DFT (r2SCAN) gives WGaBr6 (F-43m) a unit cell volume (32 atoms) of 1065 Å³. DFT (r2SCAN) predicts that RuTa2 (C2/m) has a unit cell volume of 198.4 Å³, a number of formula units Z of 4 and a volume per atom of 16.54 Å³. hybrid DFT (HSE06) predicts that KSb (P21/c) has a unit cell volume of 621.1 Å³, a number of formula units Z of 8 and a volume per atom of 38.82 Å³. r2SCAN+SOC predicts that Au6CdPd (I4/mmm) has a unit cell volume of 275.9 Å³ and a number of atoms in the cell of 16. DFT (r2SCAN) predicts that Cs2Cm2O5 (P2/m) has a unit cell volume (18 atoms) of 342.7 Å³. r2SCAN+rVV10 gives MgHg2S2Se (C2) a unit cell volume (Z = 2) of 282.4 Å³. r2SCAN+SOC gives Ca2LaMg3 (P4/mmm) a unit cell volume of 189.0 Å³ and a number of formula units Z of 1. DFT (r2SCAN) gives Li2AgGe2 (I41/amd) a unit cell volume of 339.8 Å³ and a number of atoms in the cell of 20. hybrid DFT (HSE06) predicts that AsCu3Se4 (P-43m) has a unit cell volume of 172.3 Å³ and a number of atoms in the cell of 8. DFT (r2SCAN) predicts that Br2ClK (P21/m) has a unit cell volume of 287.4 Å³ and a number of formula units Z of 2. MS1 gives Br3Cl3N2Y4 (Cm) a unit cell volume of 631.3 Å³ and a number of atoms in the cell of 24. r2SCAN+rVV10 predicts that SiAs (silicon monoarsenide) (Cmc21) has a unit cell volume of 1104 Å³ and a number of formula units Z of 24. DFT (PBEsol) predicts that cubic double perovskite PIN has a unit cell volume of 547.2 Å³, a number of atoms in the cell of 40 and a volume per atom of 13.68 Å³. r2SCAN+rVV10 gives Nb3S2Se4 (P3m1) a unit cell volume (9 atoms) of 199.8 Å³ and a volume per atom of 22.20 Å³. DFT (PBEsol) predicts that Ag5Al4 (I4/mmm) has a unit cell volume (18 atoms) of 290.5 Å³. DFT (PBEsol) gives HfO6Sr2Ti (Fm-3m) a unit cell volume (40 atoms) of 509.7 Å³.